First-principles data

According to HSE06, BiIn2Sb in P2_1/m, monoclinic has a theoretical electronic band gap of 0.00 eV. At the HSE06 level, CaSiZn in Pnma, orthorhombic shows a theoretical electronic band gap of 0.00 eV.